DFT results

formula & space group & functional & remark & result \\
\hline
amorphous In$_{0.64}$Zn$_{0.31}$W$_{0.05}$O$_{1.42}$ & - & r²SCAN with HSE06's shift & a learned potential made the glass & n at 633 nm 2.139 \\
V$_{3}$MoRu$_{2}$ & P4/mmm & PET-OMAD-S (machine-learned potential) & - & lowest zone-center optical phonon frequency (negative if imaginary) 110.5 1/cm \\